Calculated properties

FeCr2O4 (space group Cmcm), neutral O vacancy (V_O) (next to 3 Cr and 2 Fe), cell size N_atoms = 42
functional: HSE
total spin magnetic moment of the cell: 0.000 μB
maximum spin magnetic moment on a single atom: 3.539 μB

Sr2PtSnO6 (space group P21/c)
functional: r²SCAN
effective LO phonon energy ħω_LO: 55 meV

Y3AsSe2 (space group P-3m1)
functional: r²SCAN
D(E_F): 0.40 per eV per atom

Mg2Ru5AlB2 (space group P4/mbm), 99Ru Mössbauer spectroscopy
functional: r²SCAN
average isomer shift relative to Ru metal: -0.29 mm/s

Si3Ge2Sn (space group I-4m2), -1.2% uniaxial strain along [001]
functional: vdW-DF3-opt2
mean atomic volume: 23 A^3/atom

Cu2SiSeS2 (space group Imm2)
functional: r²SCAN
first moment of the normalized copper partial phonon density of states: 117 cm⁻¹
first moment of the normalized silicon partial phonon density of states: 351 cm⁻¹
first moment of the normalized selenium partial phonon density of states: 159 cm⁻¹
first moment of the normalized sulfur partial phonon density of states: 289 cm⁻¹

KTh2Se6 (space group Immm)
functional: r2SCAN+rVV10
main component V_zz of the EFG tensor at K: 0.65 ×10²¹ V/m²
asymmetry parameter η of the K EFG tensor: 0.38
K NQCC (absolute value): 0.941 MHz
highest pure quadrupole resonance frequency of potassium: 0.482 MHz
main component V_zz of the EFG tensor at Th: 11.8 ×10²¹ V/m²
asymmetry parameter η of the Th EFG tensor: 0.20

Ba3In2Se6 (space group I4/mmm)
functional: vdW-DF-C09
electronic density of states near the Fermi level (within about 0.4 eV): 0.239 states/eV per atom

K2InMoF6 (space group Pmmn)
functional: r2SCAN+U+rVV10
minimum molybdenum–fluorine bond distance d_min: 2.02 angstrom
minimum indium–fluorine bond distance d_min: 2.36 angstrom
minimum potassium–fluorine bond distance d_min: 2.63 angstrom

Sr3La3Bi2Se4 (space group P-3m1), (01-13) facet
functional: r2SCAN+rVV10
electron work function: 2.5 eV

Cu2Co2PtNi (space group P4/mmm), (001) biaxial strain, ε = +0.5%
functional: r²SCAN
remark: without LO-TO splitting
maximum zone-center phonon frequency (no LO-TO splitting): 273 cm⁻¹

Ba6Si (space group P21/c)
functional: r²SCAN
total magnetic moment per atom: 0.1 μ_B/atom

NaAg3Cl4 (space group I-42m)
functional: r2SCAN+rVV10
valence-band separation E_v1 − E_v2: 0.32 eV

LaMn3AlN4 (space group P42/m)
functional: r²SCAN
total magnetic moment per atom: 0.0 μ_B/atom

CsNaZn2P2 (space group P-3m1)
functional: PET-OMat-S (machine-learned potential)
lowest zone-center optical phonon frequency (negative if imaginary): 49.56 cm⁻¹

C4H14Br2N2 (space group P21/c)
functional: r2SCAN+rVV10
Br NQCC (absolute value): 25.7 MHz
highest pure quadrupole resonance frequency of bromine: 14.1 MHz

CsKPdH2 (space group R3m)
functional: GGA-PBEsol
mean atomic volume: 28 A^3/atom

Cs3AuSeS (space group R3c)
functional: PET-OMAD-S (machine-learned potential)
C44: 5.30 GPa
Poisson's ratio (Hill): 0.352
polycrystalline longitudinal sound velocity: 2.194 km s⁻¹
transverse sound velocity v_t of the polycrystalline aggregate: 1.049 km s⁻¹
Debye temperature (elastic): 102.1 K

LaYPd4Sn2 (space group R-3m)
functional: r²SCAN
imaginary part of the interband dielectric function at 3 eV: 7.8
imaginary part of the interband dielectric function at 5 eV: 8.2

KIn3Cl6 (space group P21/c)
functional: r2SCAN+rVV10
valence-band separation E_v1 − E_v2: 0.01 eV

CaIrIn2Ga2 (space group Pmma)
functional: r²SCAN
L* value: 81
colour parameter a*: -2
color parameter b*: -1
metric chroma C*_ab: 2

Nb2Cr2C3 (space group C2/m)
functional: r²SCAN
D(E_F): 0.30 per eV per atom

CaPt3O6 (space group Cmmm), at a temperature of 300 K
functional: r²SCAN
percentage ratio of third-order to harmonic forces under classical thermal sampling: 13
four-phonon percentage of the total scattering rate of heat-carrying phonons: 5
coherences' conductivity κ_C as a percentage of total lattice thermal conductivity: 0.00

K3RbZnAs2 (space group R3m)
functional: GGA-PBEsol
remark: doubtful
static ε_r: 9